YSe2F (C2) by r²SCAN+rVV10 → volume of the unit cell 3328 Å³, number of formula units Z 36, volume per atom 23.11 Å³
Sr3US7 (Imm2) by r²SCAN+rVV10 → volume of the unit cell (Z = 2) 546.7 Å³
KFe3O4 (I-42d) by r²SCAN+U → volume of the unit cell 609.9 Å³, number of atoms in the cell 32
Cs2HgS2 (I4/mmm) by DFT (PBE) → volume of the unit cell 446.9 Å³, number of atoms in the cell 10
cubic intermetallic Zr3Sn (Pm-3m) by DFT (PBEsol) → volume of the unit cell (Z = 1) 86.05 Å³, volume per atom 21.51 Å³
orthorhombic intermetallic LaAgGaAl2 (Imm2) by r2SCAN meta-GGA → volume of the unit cell 207.6 Å³, number of formula units Z 2
C15 Pd2Ca (Fd-3m) by r2SCAN meta-GGA → volume of the unit cell 453.0 Å³, number of formula units Z 8, volume per atom 18.87 Å³
4H-SnS2 (P63mc) by PET-OMat-S+D3(BJ) (machine-learned potential) → volume of the unit cell 136.0 Å³, number of formula units Z 2, volume per atom 22.67 Å³
Cu2SnTe3 (Cc) by PET-OMat-S (machine-learned potential) → volume of the unit cell 706.1 Å³, number of atoms in the cell 24
Cu2BrCl (I-42d) by r2SCAN meta-GGA → volume of the unit cell (16 atoms) 333.6 Å³
tetragonal Rb2NaCeF8 (rubidium sodium cerium fluoride) (I-4m2) by r2SCAN meta-GGA → volume of the unit cell (Z = 2) 426.0 Å³
tetragonal Ca5ZnO6 (calcium zinc oxide) (P4/mmm) by r2SCAN meta-GGA → volume of the unit cell 157.8 Å³, number of atoms in the cell 12